Computed values

monoclinic C1 I1 Y1 in #14
functional: r²SCAN+D4
net moment per formula unit: 0.00 μB

monoclinic Br1 Cl1 O4 in #4
functional: HSE06+D3
magnetic moment: 0.00 μB/formula unit

orthorhombic intermetallic MnFeCoNi9 in #38
functional: DFT-LDA
remark: another spin order may be lower
magnetic moment per formula unit: 13.14 μB

orthorhombic uranium iron sulfide (UFeS3) in #63
functional: r²SCAN
remark: doubtful: the cell isn't fully relaxed; another spin order may be lower
magnetic moment: 5.98 μB/formula unit

rhombohedral gold thallium telluride (Au3Tl2Te2) in #166
functional: r²SCAN+rVV10
total magnetic moment: 0.00 μB/formula unit

rhombohedral potassium rhodium fluoride (KRhF6) in #148
functional: HSE
remark: other calculations of this phase find no net moment
total spin moment per formula unit: 2.0 μB

monoclinic sodium bismuth iron oxide (Na2BiFeO4) in #10
functional: CAM-B3LYP
total spin moment: 0.00 μB per formula unit

monoclinic C3 Cu1 Li2 N3 in #8
functional: r²SCAN
magnetic moment per formula unit: 0.00 μB

hexagonal vanadium germanide (V5Ge3) in #193
functional: r²SCAN
remark: doubtful
magnetic moment per formula unit: 2.33 μB

rhombohedral intermetallic Ti3Co4Zn in #166
functional: r²SCAN
total spin moment: 2.01 μB/formula unit

monoclinic B3 Cd4 Gd1 O10 in #8
functional: revPBE
remark: in its own antiferromagnetic order
net magnetic moment: 0.00 μB/formula unit

tetragonal neodymium cobalt germanide (NdCoGe) in #129
functional: r²SCAN+rVV10
remark: 4f moments left out
net magnetisation: 0.00 μB per formula unit

tetragonal lithium hexafluorotitanate in #139
functional: r²SCAN+rVV10
net moment: 0.00 μB/formula unit

orthorhombic La3 N1 Te1 in #62
functional: r²SCAN+rVV10
remark: the magnetic order is undecided
magnetic moment per formula unit: 0.72 μB

hexagonal intermetallic YTl2 in #191
functional: r²SCAN
magnetic moment: 0.00 μB/formula unit

PbBi5O7(NO3)4F in P1
functional: optB86b-vdW
total magnetic moment: 0.00 μB/formula unit

triclinic intermetallic Fe3Pd2Ni2 in #2
functional: HSE03
remark: doubtful: the cells may be in different spin or electronic states, so their differences needn't come from the stated change; another spin order may be lower
net magnetic moment: 11.55 μB per formula unit

KAu3Se2 in P-3m1
functional: HSE
net magnetic moment: 0.00 μB/formula unit

Cs2SrSn4 in I4/mcm
functional: GGA-PBE
total magnetic moment: 0.00 μB/formula unit

monoclinic Cs1 Ge1 La1 S4 in #4
functional: GGA-PBE
total spin moment per formula unit: 0.00 μB

L21 YbPd2Sn
functional: r²SCAN
remark: the magnetic order is undecided
total magnetic moment: 0.41 μB per formula unit

cubic intermetallic Ca3Pt4Al4 in #217
functional: r²SCAN
magnetic moment: 0.00 μB per formula unit

Eu6AgIn in P-6m2
functional: GGA-PBEsol
remark: another spin order may be lower
net moment per formula unit: 45.00 μB

tetragonal intermetallic Zr2Cu2In in #136
functional: r²SCAN
remark: the magnetic order is undecided
net magnetisation: 0.8 μB per formula unit